Sc5CoCu4 in P4/mmm
functional: r²SCAN
energy above hull: 1 meV/atom
cohesive energy: 4.32 eV/atom
states at Fermi level: 0.62 per eV per atom
unenhanced Sommerfeld coefficient: 14.7 mJ/(mol K²)
density: 5.35 g/cm³

ScCu3Zn9 in C2/m
functional: r²SCAN
energy above hull: 0.0 meV/atom
cohesive energy: 2.43 eV/atom
states at Fermi level: 0.39 per eV per atom
unenhanced Sommerfeld coefficient: 12.0 mJ/(mol K²)
density: 7.52 g/cm³

KNiUS4 in P21/m
functional: r²SCAN
energy above hull: 82 meV/atom
cohesive energy: 4.49 eV/atom
states at Fermi level: 0.20 per eV per atom
unenhanced Sommerfeld coefficient: 3.29 mJ/(mol K²)
density: 4.82 g/cm³
formation energy with spin-orbit coupling: -1.241 eV/atom

Sr2RhCu6Zn in C2/m
functional: r²SCAN
energy above hull: 68 meV/atom
cohesive energy: 3.48 eV/atom
states at Fermi level: 0.37 per eV per atom
unenhanced Sommerfeld coefficient: 8.7 mJ/(mol K²)
density: 6.49 g/cm³

La5RhZn2 in Pbam
functional: r²SCAN
energy above hull: 29 meV/atom
cohesive energy: 3.88 eV/atom
states at Fermi level: 1.00 per eV per atom
unenhanced Sommerfeld coefficient: 18.80 mJ/(mol K²)
density: 6.54 g/cm³

Rb2CoFeS4 in Fddd
functional: r2SCAN+rVV10
energy above hull: 22 meV/atom
cohesive energy: 3.92 eV/atom
states at Fermi level: 0.50 per eV per atom
unenhanced Sommerfeld coefficient: 9.44 mJ/(mol K²)
density: 3.37 g/cm³

SnTeSe3 in P63mc
functional: r2SCAN+rVV10
energy above hull: 102 meV/atom
cohesive energy: 2.99 eV/atom
states at Fermi level: 0.02 per eV per atom
unenhanced Sommerfeld coefficient: 0.30 mJ/(mol K²)
density: 5.83 g/cm³
formation energy with spin-orbit coupling: -0.164 eV/atom

HoFeC2 in Amm2
functional: r²SCAN
energy above hull: 25 meV/atom
states at Fermi level: 0.38 per eV per atom
unenhanced Sommerfeld coefficient: 3.60 mJ/(mol K²)
density: 8.40 g/cm³
net moment without 4f moments: 0.00 μB per formula unit